Formula, Space group, Case, Functional, Remark, Specific surface energy [J m⁻²]
IrBi₆O₁₂ (213̄1) surface, "R3̄, no. 148", -, r2SCAN, perhaps lowered by a distortion, 0.43
Mn₁₀Ge₃Si₃ (112̄2) surface, "P6̄2m, no. 189", -, r2SCAN, -, 1.47
YCdPb, P-62m, (21-31) surface, r2SCAN, -, 0.60
CaLaGa3S7, Cmm2, (131) surface, r2SCAN+rVV10, -, 0.67
Ca3AlAs3, Pnma, (101) surface, r2SCAN+rVV10, -, 0.84
Ba16Cu31InO32, C2/m, (201) surface, r2SCAN, -, 0.68
B2 PtHf (221) surface, -, -, r2SCAN, perhaps lowered by a distortion, 1.57
ScPbIO6, P312, "(11-20) surface, 5.4 Å film", r2SCAN, -, 1.07
Er2Ni2In, Cmmm, "(110) surface, ending in Er over Ni", r2SCAN, -, 1.54
BaCaAg2Zn2, P-3m1, "(11-20) surface, 9.3 Å film", HSE06, doubtful: it includes the strain energy of another functional's geometry, 0.65
Cr₃RbS₅ (403̄) surface, "C2/m, no. 12", -, r2SCAN, may be polar, 0.63
AlInTe₂ (112̄0) surface, "R3m, no. 160", slab thickness = 10.1 Å, PET-OMAD-S (machine-learned potential), -, 0.30
HBO₂ (021̄) surface, "P1, no. 1", -, r2SCAN, -, 0.33
inverse Heusler CoFe₂Si (100) surface, "F4̄3m, no. 216", "outermost layer half a layer of FeSi, subsurface FeCo", r2SCAN, -, 2.69
PtPbSe (210) surface, "P2₁3, no. 198", -, r2SCAN, -, 0.62
Sc2V3O8, C2/m, (110) surface, r2SCAN, -, 1.28
InI₂Br (12̄0) surface, "P1, no. 1", -, r2SCAN+rVV10, -, 0.23
GaInS₃ (112̄0) surface, "R3m, no. 160", -, r2SCAN+rVV10, -, 0.59
Al₄TiC₄ (0001) surface, "P3̄m1, no. 164", -, r2SCAN, -, 1.17
WNb₄Si₃ (100) surface, "I4/mcm, no. 140", -, r2SCAN, -, 2.67
InAsF₆ (112̄0) surface, "R3̄, no. 148", slab thickness = 11.4 Å, PBEsol, -, 0.06
Hf5Te, C2/m, (100) surface, r2SCAN, -, 1.37
ThPbTe₃ (110) surface, "Fddd, no. 70", -, r2SCAN, -, 0.25
Sn₂CdBeAs₄ (121) surface, "I4̄, no. 82", -, r2SCAN, -, 0.65